DFT results

1. Ba₄SrTe₅ (R3̄m, no. 166), positive charge carriers (holes): r2SCAN + SOC absolute Seebeck coefficient S(T = 300 K) at doping level N = 1e+18 cm⁻³ 478 μV/K, absolute Seebeck coefficient S(T = 300 K) at doping level N = 1e+19 cm⁻³ 283 μV/K, absolute Seebeck coefficient S(T = 300 K) at doping level N = 1e+20 cm⁻³ 105 μV/K, absolute Seebeck coefficient S(T = 300 K) at doping level N = 1e+21 cm⁻³ 38 μV/K
2. BaF₁₀Zr₂ (C2/c, no. 15), electrons in the conduction band: r2SCAN + SOC absolute Seebeck coefficient S(T = 300 K) at doping level N = 1e+18 cm⁻³ -681 μV/K, absolute Seebeck coefficient S(T = 300 K) at doping level N = 1e+19 cm⁻³ -483 μV/K, absolute Seebeck coefficient S(T = 300 K) at doping level N = 1e+20 cm⁻³ -285 μV/K, absolute Seebeck coefficient S(T = 300 K) at doping level N = 1e+21 cm⁻³ -93 μV/K
3. AlF₃ (Im3̄, no. 204), positive charge carriers (holes): r2SCAN + SOC (remark: The holes are so heavy that they may hop rather than move in bands, which the calculation assumes) absolute Seebeck coefficient S(T = 300 K) at doping level N = 1e+18 cm⁻³ 823 μV/K, absolute Seebeck coefficient S(T = 300 K) at doping level N = 1e+19 cm⁻³ 624 μV/K, absolute Seebeck coefficient S(T = 300 K) at doping level N = 1e+20 cm⁻³ 427 μV/K, absolute Seebeck coefficient S(T = 300 K) at doping level N = 1e+21 cm⁻³ 234 μV/K
4. Cu₂GeHgSTe₃ (Cm, no. 8), electrons in the conduction band: r2SCAN + SOC (remark: The undoped crystal's own electrons and holes change the coefficient by 10 μV/K or more up to 10¹⁹ per cm³ at 300 K, up to 10¹⁹ at 600 K and up to 10²⁰ at 900 K, and the second set's often at heavier doping and lower temperature too. Those values, of which some even have their sign reversed, hang on the overlap, and on giving electrons and holes the same relaxation time. r2SCAN can close a real gap. HSE06 gives these bands a gap of 0.27 eV) absolute Seebeck coefficient S(T = 300 K) at doping level N = 1e+18 cm⁻³ 5 μV/K, absolute Seebeck coefficient S(T = 300 K) at doping level N = 1e+19 cm⁻³ -6 μV/K, absolute Seebeck coefficient S(T = 300 K) at doping level N = 1e+20 cm⁻³ -44 μV/K
5. AgIn₃P₂Te₂ (P4̄m2, no. 115), electrons in the conduction band: r2SCAN + SOC (remark: The undoped crystal's own electrons and holes change the coefficient by 10 μV/K or more up to 10¹⁸ per cm³ at 600 K and up to 10¹⁹ at 900 K, and the second set's often at heavier doping and lower temperature too. Those values hang on the gap, and on giving electrons and holes the same relaxation time. r2SCAN usually makes a gap too narrow. HSE06 gives these bands a gap of 0.60 eV) absolute Seebeck coefficient S(T = 300 K) at doping level N = 1e+18 cm⁻³ -145 μV/K, absolute Seebeck coefficient S(T = 300 K) at doping level N = 1e+19 cm⁻³ -50 μV/K
6. Bi₈Te₉ (R3̄m, no. 166), electrons in the conduction band: HSE06 + SOC absolute Seebeck coefficient S(T = 300 K) at doping level N = 1e+18 cm⁻³ 32 μV/K, absolute Seebeck coefficient S(T = 300 K) at doping level N = 1e+19 cm⁻³ 26 μV/K, absolute Seebeck coefficient S(T = 300 K) at doping level N = 1e+20 cm⁻³ -60 μV/K, absolute Seebeck coefficient S(T = 300 K) at doping level N = 1e+21 cm⁻³ -32 μV/K
7. AlF₉In₂ (P321, no. 150), electrons in the conduction band: r2SCAN + SOC absolute Seebeck coefficient S(T = 300 K) at doping level N = 1e+18 cm⁻³ -411 μV/K, absolute Seebeck coefficient S(T = 300 K) at doping level N = 1e+19 cm⁻³ -219 μV/K, absolute Seebeck coefficient S(T = 300 K) at doping level N = 1e+20 cm⁻³ -72 μV/K
8. AgNO2 (Imm2), electrons: r2SCAN + SOC (remark: The undoped crystal's own electrons and holes change the coefficient by 10 μV/K or more up to 10¹⁸ per cm³ at 900 K, and the second set's often at heavier doping and lower temperature too. Those values hang on the gap, and on giving electrons and holes the same relaxation time. r2SCAN usually makes a gap too narrow. HSE06 gives these bands a gap of 2.65 eV) absolute Seebeck coefficient S(T = 300 K) at doping level N = 1e+18 cm⁻³ -662 μV/K, absolute Seebeck coefficient S(T = 300 K) at doping level N = 1e+19 cm⁻³ -464 μV/K, absolute Seebeck coefficient S(T = 300 K) at doping level N = 1e+20 cm⁻³ -271 μV/K, absolute Seebeck coefficient S(T = 300 K) at doping level N = 1e+21 cm⁻³ -102 μV/K
9. Mg(NO₃)₂·2H₂O (P2₁/c, no. 14), positive charge carriers (holes): HSE06 + SOC (remark: The holes are so heavy that they may hop rather than move in bands, which the calculation assumes) absolute Seebeck coefficient S(T = 300 K) at doping level N = 1e+18 cm⁻³ 796 μV/K, absolute Seebeck coefficient S(T = 300 K) at doping level N = 1e+19 cm⁻³ 597 μV/K, absolute Seebeck coefficient S(T = 300 K) at doping level N = 1e+20 cm⁻³ 400 μV/K, absolute Seebeck coefficient S(T = 300 K) at doping level N = 1e+21 cm⁻³ 210 μV/K
10. InO₆SbTi (P3̄1c, no. 163), positive charge carriers (holes): r2SCAN + SOC (remark: The holes are so heavy that they may hop rather than move in bands, which the calculation assumes) absolute Seebeck coefficient S(T = 300 K) at doping level N = 1e+18 cm⁻³ 824 μV/K, absolute Seebeck coefficient S(T = 300 K) at doping level N = 1e+19 cm⁻³ 626 μV/K, absolute Seebeck coefficient S(T = 300 K) at doping level N = 1e+20 cm⁻³ 427 μV/K, absolute Seebeck coefficient S(T = 300 K) at doping level N = 1e+21 cm⁻³ 230 μV/K
11. CaO₅Te₂ (P2₁/c, no. 14), positive charge carriers (holes): r2SCAN + SOC (remark: The holes are so heavy that they may hop rather than move in bands, which the calculation assumes) absolute Seebeck coefficient S(T = 300 K) at doping level N = 1e+18 cm⁻³ 677 μV/K, absolute Seebeck coefficient S(T = 300 K) at doping level N = 1e+19 cm⁻³ 478 μV/K, absolute Seebeck coefficient S(T = 300 K) at doping level N = 1e+20 cm⁻³ 282 μV/K
12. NbCl4 (C2/m), electrons: r2SCAN + SOC (remark: The undoped crystal's own electrons and holes change the coefficient by 10 μV/K or more up to 10¹⁸ per cm³ at 900 K, and the second set's often at heavier doping and lower temperature too. Those values hang on the gap, and on giving electrons and holes the same relaxation time. r2SCAN usually makes a gap too narrow. HSE06 gives these bands a gap of 2.02 eV) absolute Seebeck coefficient S(T = 300 K) at doping level N = 1e+18 cm⁻³ -630 μV/K, absolute Seebeck coefficient S(T = 300 K) at doping level N = 1e+19 cm⁻³ -432 μV/K, absolute Seebeck coefficient S(T = 300 K) at doping level N = 1e+20 cm⁻³ -240 μV/K, absolute Seebeck coefficient S(T = 300 K) at doping level N = 1e+21 cm⁻³ -85 μV/K
13. SrTeS2 (C2/c), holes: HSE06 + SOC absolute Seebeck coefficient S(T = 300 K) at doping level N = 1e+18 cm⁻³ 714 μV/K, absolute Seebeck coefficient S(T = 300 K) at doping level N = 1e+19 cm⁻³ 516 μV/K, absolute Seebeck coefficient S(T = 300 K) at doping level N = 1e+20 cm⁻³ 318 μV/K, absolute Seebeck coefficient S(T = 300 K) at doping level N = 1e+21 cm⁻³ 124 μV/K
14. Ag₂AuPS₄ (Fmm2, no. 42), electrons in the conduction band: HSE06 + SOC absolute Seebeck coefficient S(T = 300 K) at doping level N = 1e+18 cm⁻³ -341 μV/K, absolute Seebeck coefficient S(T = 300 K) at doping level N = 1e+19 cm⁻³ -158 μV/K, absolute Seebeck coefficient S(T = 300 K) at doping level N = 1e+20 cm⁻³ -56 μV/K, absolute Seebeck coefficient S(T = 300 K) at doping level N = 1e+21 cm⁻³ -40 μV/K
15. N₃O₉Y (P2₁/c, no. 14), positive charge carriers (holes): HSE06 + SOC (remark: The holes are so heavy that they may hop rather than move in bands, which the calculation assumes) absolute Seebeck coefficient S(T = 300 K) at doping level N = 1e+18 cm⁻³ 763 μV/K, absolute Seebeck coefficient S(T = 300 K) at doping level N = 1e+19 cm⁻³ 565 μV/K, absolute Seebeck coefficient S(T = 300 K) at doping level N = 1e+20 cm⁻³ 366 μV/K, absolute Seebeck coefficient S(T = 300 K) at doping level N = 1e+21 cm⁻³ 164 μV/K
16. Bi₃S₆Sc (P2₁/m, no. 11), electrons in the conduction band: r2SCAN + SOC (remark: The undoped crystal's own electrons and holes change the coefficient by 10 μV/K or more up to 10¹⁹ per cm³ at 900 K, and the second set's often at heavier doping and lower temperature too. Those values hang on the gap, and on giving electrons and holes the same relaxation time. r2SCAN usually makes a gap too narrow. HSE06 gives these bands a gap of 1.07 eV) absolute Seebeck coefficient S(T = 300 K) at doping level N = 1e+18 cm⁻³ -474 μV/K, absolute Seebeck coefficient S(T = 300 K) at doping level N = 1e+19 cm⁻³ -282 μV/K, absolute Seebeck coefficient S(T = 300 K) at doping level N = 1e+20 cm⁻³ -126 μV/K